Task: estimate the r2SCAN with HSE06 band edges result for Tl on K's site in KTlO2 (space group R-3m) (in the growth that favours it most) (remark: further charges may be stable).
Answer: charge-state +2 formation energy (E$_{F}$ at the VB maximum) -3.09 eV and charge-state +1 formation energy (E$_{F}$ at the VB maximum) -1.32 eV

Task: estimate the r2SCAN+rVV10 with HSE06 band edges result for interstitial S in As2SeS2 (space group P21/c) (in the growth that favours it most).
Answer: charge-state +2 formation energy (E$_{F}$ at the VB maximum) 0.45 eV, charge-state +1 formation energy (E$_{F}$ at the VB maximum) 0.59 eV, charge-state 0 formation energy (E$_{F}$ at the VB maximum) 0.81 eV and charge-state -2 formation energy (E$_{F}$ at the VB maximum) 4.72 eV

Task: estimate the r2SCAN+rVV10 with HSE06 band edges result for S-site F in rhombohedral MgGa$_{2}$Se$_{2}$S$_{2}$ (space group R-3m) (growth conditions giving the lowest defect formation energy).
Answer: charge-state +1 formation energy (E$_{F}$ at the VB maximum) -0.07 eV and charge-state -1 formation energy (E$_{F}$ at the VB maximum) 3.34 eV

Task: estimate the r2SCAN+rVV10 with HSE06 band edges result for Cr on Pd's site in PdGeS3 (space group C2/m) (in the growth that favours it most) (remark: further charges may be stable).
Answer: charge-state +1 formation energy (E$_{F}$ at the VB maximum) 0.60 eV and charge-state 0 formation energy (E$_{F}$ at the VB maximum) 0.83 eV

Task: estimate the r2SCAN with HSE06 band edges result for Ta vacancy in HoTaO4 (space group C2/c) (in the growth that favours it most).
Answer: charge-state +3 formation energy (E$_{F}$ at the VB maximum) 2.82 eV, charge-state +2 formation energy (E$_{F}$ at the VB maximum) 2.81 eV, charge-state 0 formation energy (E$_{F}$ at the VB maximum) 5.46 eV, charge-state -1 formation energy (E$_{F}$ at the VB maximum) 7.50 eV, charge-state -2 formation energy (E$_{F}$ at the VB maximum) 10.04 eV and charge-state -5 formation energy (E$_{F}$ at the VB maximum) 17.74 eV

Task: estimate the r2SCAN with HSE06 band edges result for Cd-site Y in rhombohedral CdCN$_{2}$ (space group R-3m) (chemical potential limit: equilibrium with host decomposition phases).
Answer: charge-state +1 formation energy (E$_{F}$ at the VB maximum) -1.51 eV and charge-state -1 formation energy (E$_{F}$ at the VB maximum) 4.78 eV

Q: What does r2SCAN with HSE06 band edges give for an O self-interstitial in trigonal Ba$_{3}$P$_{6}$O$_{6}$N$_{8}$ (space group P-3) (chemical potential limit: equilibrium with host decomposition phases)?
A: The charge-state +1 formation energy (E$_{F}$ at the VB maximum) is 3.67 eV, the charge-state -1 formation energy (E$_{F}$ at the VB maximum) is 6.20 eV and the charge-state -2 formation energy (E$_{F}$ at the VB maximum) is 8.00 eV.

Task: estimate the r2SCAN+rVV10 with HSE06 band edges result for a Zn vacancy defect in tetragonal MgHgZn$_{2}$Se$_{4}$ (space group I-42m) (growth conditions giving the lowest defect formation energy) (remark: further charges may be stable).
Answer: charge-state +4 formation energy (E$_{F}$ at the VB maximum) 2.18 eV, charge-state +3 formation energy (E$_{F}$ at the VB maximum) 1.70 eV, charge-state +2 formation energy (E$_{F}$ at the VB maximum) 1.53 eV, charge-state 0 formation energy (E$_{F}$ at the VB maximum) 2.13 eV, charge-state -1 formation energy (E$_{F}$ at the VB maximum) 2.52 eV and charge-state -2 formation energy (E$_{F}$ at the VB maximum) 3.41 eV

Task: estimate the r2SCAN+rVV10 with HSE06 band edges result for Si-site Mn in monoclinic SiSeS (space group C2/m) (growth conditions giving the lowest defect formation energy).
Answer: charge-state +1 formation energy (E$_{F}$ at the VB maximum) 1.61 eV, charge-state 0 formation energy (E$_{F}$ at the VB maximum) 1.38 eV, charge-state -1 formation energy (E$_{F}$ at the VB maximum) 2.82 eV and charge-state -2 formation energy (E$_{F}$ at the VB maximum) 5.45 eV

Task: estimate the r2SCAN with HSE06 band edges result for Sb-site As in monoclinic MgTa$_{2}$Ir$_{3}$Sb$_{3}$ (space group Cc) (4a site (0.27, 0.42, 0.75), most favorable growth conditions for the defect).
Answer: charge-state 0 formation energy (E$_{F}$ at the VB maximum) 0.30 eV

Task: estimate the r2SCAN with HSE06 band edges result for S on O's site in Si5O(PO4)6 (space group R-3) (site 18f at 0.02 0.82 0.41, in the growth that favours it most) (remark: further charges may be stable).
Answer: charge-state +1 formation energy (E$_{F}$ at the VB maximum) -0.06 eV and charge-state 0 formation energy (E$_{F}$ at the VB maximum) 0.92 eV

Q: What does r2SCAN+rVV10 with HSE06 band edges give for a Sr vacancy defect in orthorhombic ordered Sr$_{0.25}$Ca$_{0.75}$Te (space group Cmmm) (growth conditions giving the lowest defect formation energy)?
A: The charge-state +2 formation energy (E$_{F}$ at the VB maximum) is 1.52 eV, the charge-state -1 formation energy (E$_{F}$ at the VB maximum) is 2.51 eV and the charge-state -2 formation energy (E$_{F}$ at the VB maximum) is 3.08 eV.

Q: What does r2SCAN+rVV10 with HSE06 band edges give for Ga-site Si in monoclinic Ag$_{2}$Ga$_{2}$TeSe$_{3}$ (space group C2) (growth conditions giving the lowest defect formation energy)?
A: The charge-state +1 formation energy (E$_{F}$ at the VB maximum) is -0.14 eV, the charge-state 0 formation energy (E$_{F}$ at the VB maximum) is 1.21 eV and the charge-state -1 formation energy (E$_{F}$ at the VB maximum) is 2.93 eV.

Task: estimate the r2SCAN with HSE06 band edges result for S on N's site in SrSi7N10 (space group Pc) (site 2a at 0.2 0.16 0.33, in the growth that favours it most).
Answer: charge-state +1 formation energy (E$_{F}$ at the VB maximum) -0.27 eV, charge-state 0 formation energy (E$_{F}$ at the VB maximum) 3.73 eV and charge-state -1 formation energy (E$_{F}$ at the VB maximum) 7.04 eV

Task: estimate the r2SCAN with HSE06 band edges result for O-site N in triclinic SrGeO$_{3}$ (space group P-1) (Wyckoff position 2i (0.31, 0.63, 0.67), at the chemical potential limit that most favours the defect).
Answer: charge-state +2 formation energy (E$_{F}$ at the VB maximum) 0.41 eV, charge-state +1 formation energy (E$_{F}$ at the VB maximum) 1.10 eV, charge-state 0 formation energy (E$_{F}$ at the VB maximum) 2.70 eV and charge-state -1 formation energy (E$_{F}$ at the VB maximum) 5.05 eV

Task: estimate the r2SCAN with HSE06 band edges result for Li-site Zr in ferroelectric LiTaO$_{3}$ (space group R3c) (growth conditions giving the lowest defect formation energy).
Answer: charge-state +3 formation energy (E$_{F}$ at the VB maximum) -11.64 eV and charge-state +1 formation energy (E$_{F}$ at the VB maximum) -2.03 eV

Task: estimate the r2SCAN with HSE06 band edges result for O-site C in monoclinic AgMnO$_{4}$ (space group P2$_{1}$/c) (defect on 4e at 0.2, 0.65, 0.09, at the chemical potentials of the phases the host would decompose to).
Answer: charge-state +2 formation energy (E$_{F}$ at the VB maximum) 6.53 eV, charge-state +1 formation energy (E$_{F}$ at the VB maximum) 6.90 eV and charge-state 0 formation energy (E$_{F}$ at the VB maximum) 7.92 eV

Q: What does r2SCAN+rVV10 with HSE06 band edges give for O on Sb's site in CdGaSbSe (space group R3m) (in the growth that favours it most)?
A: The charge-state +1 formation energy (E$_{F}$ at the VB maximum) is 2.12 eV, the charge-state -1 formation energy (E$_{F}$ at the VB maximum) is 3.41 eV, the charge-state -2 formation energy (E$_{F}$ at the VB maximum) is 4.89 eV and the charge-state -3 formation energy (E$_{F}$ at the VB maximum) is 5.99 eV.

Q: What does r2SCAN+rVV10 with HSE06 band edges give for a Mo vacancy defect in hexagonal ordered W$_{0.25}$Mo$_{0.75}$Se$_{2}$ (space group P-6m2) (Wyckoff position 2h (1/3, 2/3, 0.25), at the chemical potential limit that most favours the defect) (remark: further charges may be stable)?
A: The charge-state 0 formation energy (E$_{F}$ at the VB maximum) is 3.79 eV, the charge-state -1 formation energy (E$_{F}$ at the VB maximum) is 4.19 eV and the charge-state -2 formation energy (E$_{F}$ at the VB maximum) is 5.11 eV.

Q: What does r2SCAN with HSE06 band edges give for As vacancy in ZnAlAsS (space group R3m) (in the growth that favours it most) (remark: further charges may be stable)?
A: The charge-state -3 formation energy (E$_{F}$ at the VB maximum) is 9.26 eV.

Task: estimate the r2SCAN with HSE06 band edges result for O vacancy in pre-perovskite PbTiO3 (space group I4/m) (site 8h at 0.26 0.55 0, in the growth that favours it most).
Answer: charge-state +2 formation energy (E$_{F}$ at the VB maximum) -3.24 eV, charge-state +1 formation energy (E$_{F}$ at the VB maximum) -0.52 eV, charge-state 0 formation energy (E$_{F}$ at the VB maximum) 2.29 eV and charge-state -1 formation energy (E$_{F}$ at the VB maximum) 5.45 eV

Q: What does r2SCAN with HSE06 band edges give for an As vacancy defect in orthorhombic NaCdAs (space group Pnma) (growth conditions giving the lowest defect formation energy)?
A: The charge-state +2 formation energy (E$_{F}$ at the VB maximum) is 1.20 eV, the charge-state +1 formation energy (E$_{F}$ at the VB maximum) is 0.87 eV and the charge-state 0 formation energy (E$_{F}$ at the VB maximum) is 1.10 eV.

Task: estimate the r2SCAN with HSE06 band edges result for Sn-site N in tetragonal Ta$_{2}$FePtSn$_{2}$ (space group I-42d) (growth conditions giving the lowest defect formation energy) (remark: further charges may be stable).
Answer: charge-state +1 formation energy (E$_{F}$ at the VB maximum) 5.97 eV, charge-state 0 formation energy (E$_{F}$ at the VB maximum) 6.57 eV, charge-state -1 formation energy (E$_{F}$ at the VB maximum) 7.02 eV, charge-state -2 formation energy (E$_{F}$ at the VB maximum) 7.73 eV and charge-state -3 formation energy (E$_{F}$ at the VB maximum) 8.17 eV

Q: What does r2SCAN+rVV10 with HSE06 band edges give for Sr-site Dy in trigonal SrMg$_{2}$As$_{2}$ (space group P-3m1) (growth conditions giving the lowest defect formation energy) (remark: further charges may be stable)?
A: The charge-state +1 formation energy (E$_{F}$ at the VB maximum) is -0.91 eV and the charge-state 0 formation energy (E$_{F}$ at the VB maximum) is 0.91 eV.